Calculated properties

- Ag3CuSe2 (space group R32, #155): SevenNet-l3i5 (machine-learned potential) (remark: without LO-TO splitting) top optical phonon 257 cm-1
- NiRhIr2 (space group I-4m2, #119): DFT-r2SCAN plasma frequency 6.10 eV, rms Fermi velocity 4.14 ×10⁵ m/s, resistivity times mean free path 6.15 ×10⁻¹⁶ Ω m², lowest plasma frequency 4.33 eV, highest plasma frequency 6.81 eV, resistivity times mean free path along best axis 5.18 ×10⁻¹⁶ Ω m²
- Tl3BiPu3Se8 (space group R-3m, #166): r2SCAN+rVV10 energy of formation -1.18 eV/atom
- Y6Au2Al (space group Immm, #71): DFT-r2SCAN interband ε2 (0.5 eV) 76, interband ε2 (0.75 eV) 49, interband ε2 (1 eV) 35, interband ε2 (1.25 eV) 30, interband ε2 (1.5 eV) 22, interband ε2 (2 eV) 15
- HfMnP (space group Pnma, #62): DFT-r2SCAN sizes of spin moments (with spin-orbit coupling, Hf) 0.15 μB, sizes of spin moments (with spin-orbit coupling, Mn) 2.35 μB, net spin moment (with spin-orbit coupling) 2.07 μB per formula unit
- CaHf(BO3)2 (space group R-3, #148): r2SCAN shifted to the HSE06 gap refractive index at long wavelengths 1.75, electronic permittivity 3.08, refractive index at 589 nm 1.77, birefringence at long wavelengths 0.068, birefringence at 589 nm 0.071, Abbe number 61
- BaSr3Cl8 (space group I4/mmm, #139): r2SCAN+rVV10 shifted to the HSE06 gap onset of direct absorption at 1 per μm 6.96 eV, theoretical onset above band gap 0.35 eV, onset of direct absorption at 10 per μm 7.43 eV, direct absorption at 589 nm 0.00 per μm, efficiency of an ideal solar cell 0.5 μm thick by direct absorption 0.0 %
- half-Heusler LaPtBi: DFT (LDA) energy of formation -1.04 eV/atom
- CaBiVO5 (space group P21/c, #14): DFT-r2SCAN hole mass (at 7° from c) 1.5 m_e, hole mass (along b) 4.5 m_e, hole mass (at 7° from the normal to the bc plane) 20 m_e
- alpha-cristobalite SiO2, +2% biaxial strain in the (110) plane: non-SCC DFTB (tight binding) energy relative to the unstrained cell 1.494 meV/atom, mean in-plane stress, positive in tension 0.886 GPa
- SrY12Co6 (space group Im-3): DFT-r2SCAN mean Bader basin volume (Y) 25.0 Å³, mean Bader basin volume (Sr) 27.1 Å³, mean Bader basin volume (Co) 27.9 Å³
- Zr2TiZn3 (space group P4/mmm): DFT-r2SCAN elastic constant (C11) 154 GPa, elastic constant (C12) 95.9 GPa, elastic constant (C13) 101 GPa, elastic constant (C33) 156 GPa, elastic constant (C44) 85.6 GPa, elastic constant (C66) 86.2 GPa